DFT results

BaMgF4 (Cmc21) by r2SCAN, at 300 K with vibrations => volume of the conventional unit cell (24 atoms) 354.5 Å³
orthorhombic CdHg2Se2Te (Cmc2_1) by r2SCAN+rVV10 => conventional cell volume (24 atoms) 736.8 Å³, volume per atom 30.70 Å³
rhombohedral Al8BGe5 (R-3m) by GGA-PBEsol => unit cell volume (hexagonal axes, 42 atoms) 848.2 Å³
orthorhombic Al2O8PSb (Cmmm) by r2SCAN+D3(BJ) => volume of the unit cell 215.8 Å³, number of formula units Z 2
tetragonal BBaRu (P4/nmm) by r²SCAN => conventional cell volume (Z = 2) 154.5 Å³
orthorhombic CuFeLa2O6 (Pmn2_1) by r2SCAN+U => unit cell volume (Z = 4) 474.4 Å³
orthorhombic Al2CuPd6 (Fmmm) by GGA-PBEsol => volume of the conventional unit cell 499.4 Å³, number of atoms in the cell 36, volume per atom 13.87 Å³
orthorhombic CdRbScTe3 (Cmcm) by GGA-PBEsol => volume of the conventional unit cell 784.8 Å³, number of formula units Z 4
monoclinic CdRh2Se4 (C2/m) by r²SCAN => volume of the conventional unit cell (14 atoms) 303.1 Å³, volume per atom 21.65 Å³
tetragonal Hf2O6Zr (P4_2/mnm) by HSE => unit cell volume (Z = 2) 227.5 Å³, volume per atom 12.64 Å³
monoclinic Ni3PtRh (Cm) by r²SCAN => conventional cell volume (Z = 2) 123.8 Å³
monoclinic Cr3Mo3N5 (Cm) by r²SCAN => unit cell volume 218.9 Å³, number of atoms in the cell 22